Computed values

## Br2 Cl1 In2 K1 (space group I4/mmm)
DFT-r2SCAN results
remark: without LO-TO splitting
ω_max(Γ): 137 cm⁻¹

## Ag4AuIn3 (space group P2/m)
PET-OMat-S (machine-learned potential) results
remark: without LO-TO splitting
ω_max(Γ): 130 cm⁻¹

## Zr2Pd2InBi (space group I-42d)
DFT-r2SCAN results
remark: without LO-TO splitting
ω_max(Γ): 198 cm⁻¹

## Sc6IrTe2 (scandium iridium telluride) (space group P-62m)
DFT-r2SCAN results
remark: has imaginary modes; without LO-TO splitting
ω_max(Γ): 270 cm⁻¹

## Ca3VN3 (calcium vanadium nitride) (space group Cmcm)
DFT-r2SCAN results
remark: without LO-TO splitting
ω_max(Γ): 777 cm⁻¹

## Be3 Br1 Li4 O12 P3 (space group P-43n)
DFT-r2SCAN results
remark: without LO-TO splitting
ω_max(Γ): 1160 cm⁻¹

## InAlS2 (indium aluminum sulfide) (space group Cm)
rVV10 results
remark: without LO-TO splitting
ω_max(Γ): 481 cm⁻¹

## β-MoB2 (space group R-3m)
PET-OMat-S (machine-learned potential) results
remark: without LO-TO splitting
ω_max(Γ): 901 cm⁻¹

## potassium cuprate(III) (space group Cmcm)
DFT-r2SCAN results
remark: without LO-TO splitting
ω_max(Γ): 686 cm⁻¹

## Ge1 Ni1 O6 Ta1 (space group P4_2nm)
r2SCAN+U results
remark: without LO-TO splitting
ω_max(Γ): 843 cm⁻¹

## BaLa2O4 (space group Fd-3m)
DFT-r2SCAN results
remark: without LO-TO splitting
ω_max(Γ): 488 cm⁻¹

## Mg-Nb-Co compound MgNbCo2 (space group P4/mmm), in the unit cell of MgNbPt2
DFT-r2SCAN results
remark: without LO-TO splitting
ω_max(Γ): 196 cm⁻¹